Formula & Symmetry & Theory & Remark & Effective mass of electrons [m_0] \\
\hline
rhombohedral Tl2MgSnO6 & R3 & r2SCAN & - & 0.22 \\
monoclinic Bi7SbS12 & Pm & rev-vdW-DF2 & - & 0.43 \\
tetragonal Ta2Co2AlP & I-42d & PBEsol & doubtful & 1.03 \\
alpha-bismuth octaborate & - & r2SCAN & - & 2.00 \\
IrSiSe & P21/c & r2SCAN & - & 0.50 \\
AlHf2NbO8 & I-4m2 & r2SCAN & - & 1.21 \\
LiLuPdGe & F-43m & r2SCAN & - & 0.31 \\
monoclinic K2Hg3Ge2S8 & C2 & r²SCAN+rVV10 & - & 0.40 \\